DFT results

When In3GaPAs3 in Pmm2 is calculated with PET-OMAD-S (machine-learned potential), the cell volume (8 atoms) is 208.9 Å³.
We ran r2SCAN on zincblende gallium bismuthide and found that its cell volume is 256.5 Å³ and its number of atoms in the cell is 8.
When Y3Ru8B6 in Fmmm is calculated with r2SCAN, the cell volume (Z = 4) is 909.8 Å³.
When TaWSe4 in C2/m is calculated with optB88-vdW, the cell volume (24 atoms) is 530.9 Å³.